Crystal & Symmetry & System & Functional & net spin moment [μB/atom] \\
\hline
Ti-Pd compound Ti$_{4}$Pd & I4/mmm, #139 & - & DFT (r2SCAN) & 0.00 \\
CoCu2 & P-6m2 & (11-20) surface, 7.4 Å film & DFT (r2SCAN) & 0.61 \\
AgScTe$_{2}$ (silver scandium telluride) & P-3m1, #164 & - & r2SCAN+rVV10 & 0.00 \\
MgNiMnF$_{6}$ (magnesium nickel manganese fluoride) & P-31c, #163 & - & r2SCAN+U & 0.33 \\